Q: What does CHGNet 0.3.0 (machine-learned potential) give for BaSi6N8O in Imm2 (-3.6% biaxial strain in the (001) plane)?
A: The total energy per atom referenced to zero strain is 32.17 meV/atom and the average in-plane stress (tensile positive) is -12.11 GPa.

Q: What does r2SCAN meta-GGA give for BaPd2S4 in P2_1/m?
A: The one-dimensional root-mean-square displacement of sulfur at 0 K is 5.2 pm, the one-dimensional root-mean-square displacement of sulfur at 300 K is 10.3 pm, the one-dimensional root-mean-square displacement of palladium at 0 K is 3.8 pm, the one-dimensional root-mean-square displacement of palladium at 300 K is 9.4 pm, the one-dimensional root-mean-square displacement of barium at 0 K is 4.3 pm and the one-dimensional root-mean-square displacement of barium at 300 K is 11.9 pm.

Q: What does HSE06 hybrid DFT give for the B_Si defect in coesite (SiO2) in C2/c (site 8f at 0.22 0.41 0.46) (remark: further charges may be stable)?
A: The (0/-1) thermodynamic transition level above the valence band edge is 1.62 eV and the (0/-1) thermodynamic transition level below the conduction band edge is 6.08 eV.

Task: estimate the HSE06 hybrid DFT result for Ca3SnBr8 in R-3m.
Answer: calculated Eg 3.0 eV

Q: What does r2SCAN+rVV10 with HSE06 band edges give for the N_i defect in α-TiNI in Pmmn (in equilibrium with the phases into which the crystal would decompose) (remark: further charges may be stable)?
A: The defect formation energy of the +1 charge state for EF at the valence band edge is 2.34 eV, the defect formation energy of the 0 charge state for EF at the valence band edge is 2.54 eV and the defect formation energy of the -1 charge state for EF at the valence band edge is 2.73 eV.

Task: estimate the r2SCAN meta-GGA result for the V_Rh^0 defect in W2Rh3Co3 in P-6m2 (24-atom cell).
Answer: density of states within about 0.4 eV of the Fermi energy 0.694 states/eV per atom, spin polarization near the Fermi level -7.66 %, total spin moment per cell 9.43 Bohr magnetons and maximum site-projected spin moment 1.395 Bohr magnetons

Task: estimate the r2SCAN0 result for Mg3CaO4 in Pmmm.
Answer: calculated Eg 7.0 eV

Task: estimate the r2SCAN+rVV10 with HSE06 band edges result for a ThIr5 (10-10) contact to SrMg2As2 (0001), lattice match 2 (remark: this method failed a lab check: a barrier's change between two metals on one substrate).
Answer: n-type Schottky barrier 0.876 eV and p-type Schottky barrier 0.982 eV

Q: What does r2SCAN meta-GGA give for ν-EuBO3?
A: The rate of change of the band gap with pressure is 27.9 meV/GPa, the calculated band gap volume deformation potential is -2.12 eV, the calculated logarithmic volume derivative of the minimum direct bandgap is -2.22 eV, the volume dependence of the magnetic moment, ∂ln m/∂ln V is 0.13 and the hydrostatic bulk modulus is 75.7 GPa.

Q: What does r2SCAN+rVV10 give for a (12-30) slab of Ta3Te4 in P6_3/m?
A: The surface energy γ is 0.8 J m-2.

Task: estimate the r2SCAN+rVV10 result for GaUCl6 in C2/m.
Answer: formation energy from the elements -1.7 eV per atom

Task: estimate the HSE06+BSE result for ScInNb2O8 in P2.
Answer: binding energy of the lowest Q = 0 exciton 0.518 eV, energy of the first bright exciton 4.547 eV and refractive index at 589 nm including excitonic effects 2.320

Task: estimate the r2SCAN meta-GGA result for Mg2MnRh5B2 in P4/mbm.
Answer: Mn 3d projected DOS at the Fermi level (states/eV per Mn atom) 0.37, Rh 4d projected DOS at the Fermi level (states/eV per Rh atom) 0.43 and B 2p projected DOS at the Fermi level (states/eV per B atom) 0.16

Q: What does DFT (PBEsol) give for Na2AgP in Cmcm?
A: The formation energy from the elements is -0.3 eV per atom.

Q: What does r2SCAN+rVV10 give for TlRhF6 in C2/m?
A: The formation energy from the elements is -1.9 eV per atom.

Q: What does r2SCAN meta-GGA give for VFeSb in P6_3/mmc (+3% uniaxial strain along [1-100])?
A: The calculated Eg is 0.0 eV.

Q: What does DFT (PBEsol) give for a (11-20) slab of Zr2Ti2C3N in R-3m (6.3 Å film)?
A: The work function φ is 3.2 eV.

Task: estimate the HSE06 hybrid DFT result for BaLaZn2Si2 in P-3m1 (+2% biaxial strain in the (0001) plane, other dimensions held).
Answer: lowest optical phonon frequency at Γ (imaginary shown as negative) 69.09 1/cm

Task: estimate the r2SCAN+rVV10 result for (PCl4)(Cl3) in P-42_1m.
Answer: electron DOS effective mass 2.5 mₑ, NC (300 K) 9.9e+19 per cm³, splitting between the lowest and second-lowest conduction bands 0.12 eV, valence-band hole effective mass 23 mₑ, m*_DOS,h 20 mₑ and 300 K effective density of valence-band states NV 2.2e+21 per cm³

Q: What does r2SCAN meta-GGA give for Ta4GaAlB2 in P-6m2?
A: The average Bader charge of Ta is 1.13 e, the average Bader charge of Ga is -0.72 e, the average Bader charge of Al is -0.24 e and the average Bader charge of B is -1.78 e.

Q: What does r2SCAN meta-GGA give for the Hf_Rh^0 defect in HfRh4Zn2Ga in P4/mmm (32-atom cell)?
A: The density of states within about 0.4 eV of the Fermi energy is 0.275 states/eV per atom.

Q: What does r2SCAN+U give for CuIrAsO6 in C2/c?
A: The calculated smallest direct band-gap energy Eg,dir is 0.41 eV.

Q: What does r2SCAN meta-GGA give for perovskite HoCrO3?
A: The phonon mean free path at 50% cumulative lattice thermal conductivity at 300 K (BTE, r2SCAN) is 87.1 nm and the Γ_4ph/Γ_total of heat-carrying phonons at 300 K (r2SCAN, BTE) is 9.2 %.

Task: estimate the HSE06 hybrid DFT result for KTl2RuBr6 in R-3.
Answer: max abs(m) in Ru atomic spheres 0.80 Bohr magnetons